DFT results

Cs2NaFeH6 (space group P-3m1)
functional: optPBE-vdW
remark: other calculations of this phase find no net moment
net magnetic moment: 1.0 μB per formula unit

Tl2ThPuSe4 (space group P2/m)
functional: r2SCAN+rVV10
net moment: 0.00 μB/formula unit

Ti2O (space group Pbcn)
functional: r2SCAN
total spin moment per formula unit: 0.00 μB

Na3Li2RuO4 (space group C2)
functional: HSE03
remark: another spin order may be lower
total magnetic moment per formula unit: 3.0 μB

NbCo3 (space group Fmmm)
functional: MS0
remark: another spin order may be lower
magnetic moment: 3.36 μB per formula unit

cerium triformate (Ce(HCO2)3) (space group R3m)
functional: r2SCAN+U
magnetic moment: 1.00 μB/formula unit

δ-tungsten mononitride
functional: r2SCAN
total spin moment: 0.00 μB/formula unit

RuCoNi (space group P21/m)
functional: vdW-DF2
remark: another spin order may be lower
total spin moment per formula unit: 1.49 μB

Sc3AsSe (space group P4/nmm)
functional: PBEsol
net magnetic moment: 0.00 μB/formula unit

GdCu4In (space group F-43m)
functional: r2SCAN
total magnetic moment: 0.00 μB per formula unit

Ca3Mn2Ni4As6 (space group I4/mmm)
functional: r2SCAN
magnetic moment per formula unit: 0.00 μB

Sr3VO4 (space group P2/c)
functional: PBEsol+U
magnetic moment per formula unit: 0.00 μB